| crystal | symmetry | theory | result |
|---|---|---|---|
| CaPTe3 | P21/c | r2SCAN+rVV10 | nearest neighbours (P–P) 2.24 Å; nearest neighbours (P–Te) 2.43 Å; nearest neighbours (Ca–Te) 3.19 Å |
| intermetallic Y2PdGa12 | P4/nbm | DFT (r2SCAN) | nearest neighbours (Ga–Ga) 2.41 Å; nearest neighbours (Pd–Ga) 2.54 Å; nearest neighbours (Y–Ga) 3.14 Å |